{"compound": "chalcopyrite BeGeN2", "system": "Mn atom occupying a Ge lattice site", "method": "HSE06 hybrid DFT", "donor level (0/+) above Ev [eV]": 1.51, "donor level (0/+) below Ec [eV]": 2.95, "acceptor level (−/0) above Ev [eV]": 2.02, "acceptor level (−/0) below Ec [eV]": 2.44, "double acceptor level (2−/−) above Ev [eV]": 2.89, "double acceptor level (2−/−) below Ec [eV]": 1.57}
{"compound": "HfZrO4", "space_group": "Pc", "system": "Ta on Hf's site next to Y on Zr's site, an ordered alloy", "method": "r2SCAN meta-GGA", "binding energy of the complex (energy released on pairing) for (Ta_Hf-Y_Zr)^{+} from Ta_Hf^{+} + Y_Zr^{0} [eV]": 0.14, "binding energy of the complex (energy released on pairing) for (Ta_Hf-Y_Zr)^{0} from Ta_Hf^{+} + Y_Zr^{-} [eV]": 0.25, "binding energy of the complex (energy released on pairing) for (Ta_Hf-Y_Zr)^{-} from Ta_Hf^{0} + Y_Zr^{-} [eV]": 0.13}
{"compound": "monoclinic Fe3CrV4O16", "space_group": "C2", "method": "r²SCAN+U", "net spin moment [μ_B/atom]": 0.00}
{"compound": "amorphous Hf78Y22 oxynitride with 47% N", "method": "r²SCAN+rVV10", "remark": "a learned potential made the glass", "harmonic specific heat at 500 K [J g⁻¹ K⁻¹]": 0.311, "harmonic specific heat at 600 K [J g⁻¹ K⁻¹]": 0.321}
{"compound": "rhombohedral MgCdZn2S4", "space_group": "R3m", "method": "SevenNet-l3i5 (machine-learned potential)", "remark": "without LO-TO splitting", "maximum zone-center phonon frequency (no LO-TO splitting) [cm-1]": 362}
{"compound": "tetragonal CuTiF6", "space_group": "I4/m", "method": "DFT (PBEsol)", "ΔEf [eV/atom]": -2.67}
{"compound": "silver zinc tin sulfide (103) covered by molybdenum monocarbide (11-20)", "method": "r²SCAN+rVV10 with HSE06 band edges", "remark": "this method failed a lab check: a barrier's change between two metals on one substrate", "Schottky barrier to the conduction band [eV]": 0.87, "Schottky barrier to the valence band [eV]": 0.45}
{"compound": "orthorhombic ordered Hg0.5Cd0.5S", "space_group": "Pna2_1", "method": "r²SCAN with spin–orbit coupling", "remark": "The undoped crystal's own electrons and holes change the coefficient by 10 μV/K or more up to 10¹⁹ per cm³ at 900 K, and the second set's often at heavier doping and lower temperature too. Those values hang on the gap, and on giving electrons and holes the same relaxation time. r2SCAN usually makes a gap too narrow. HSE06 gives these bands a gap of 1.33 eV", "Seebeck coefficient S of the undoped material at 600 K [uV/K]": -487, "Seebeck coefficient S of the undoped material at 900 K [uV/K]": -315}
{"compound": "tetragonal LaIrGe3", "space_group": "I4mm", "system": "(001)-oriented surface, La-terminated, with Ge beneath and, on the other side, Ir-terminated, with 2 Ge beneath", "method": "r2SCAN meta-GGA", "average surface formation energy [J/m2]": 1.57, "tensile surface stress averaged over both faces and all in-plane directions [N/m]": -0.1}
{"compound": "tetragonal Tl2PdF4", "space_group": "I4/mmm", "method": "r2SCAN meta-GGA", "electron effective mass m* [m0]": 2.90}
{"compound": "CdSc2S4", "space_group": "Fd-3m", "method": "HSE06+D3", "ΔEf [eV/atom]": -1.82}
{"compound": "orthorhombic Rb4SnO4", "space_group": "P2_12_12_1", "method": "r2SCAN meta-GGA", "ΔE vs. competing phases [meV atom⁻¹]": 24}
{"compound": "SO3", "space_group": "P21/c", "system": "(100) surface, ending in half a plane of O over half a plane of S, half a plane of O, half a plane of S, half a plane of O and 2 O, from the bulk band edges", "method": "HSE06 hybrid DFT", "E_vac − E_VBM [eV]": 10.60}
{"compound": "orthorhombic AgIn5S8", "space_group": "Pmma", "system": "(010)-oriented surface", "method": "r2SCAN meta-GGA", "specific surface energy [J/m2]": 0.48}
{"compound": "rhombohedral Ba7Ca2Mn3V2O20", "space_group": "R-3m", "method": "r²SCAN+U", "density of states effective mass for electrons [m0]": 9.0, "electron effective density of states (Nc) at 300 K [cm^-3]": 6.8e+20, "separation between the lowest conduction band and the next one of the same spin [eV]": 0.00, "hole mass [m0]": 2.9, "mdh* [m0]": 2.7, "valence-band effective DOS at 300 K [cm^-3]": 1.1e+20}
{"compound": "orthorhombic YZrAg", "space_group": "Cmcm", "method": "r2SCAN meta-GGA", "reflectance (λ = 450 nm) [%]": 54, "reflectance (λ = 550 nm) [%]": 56, "reflectance (λ = 633 nm) [%]": 57, "reflectance (λ = 650 nm) [%]": 57}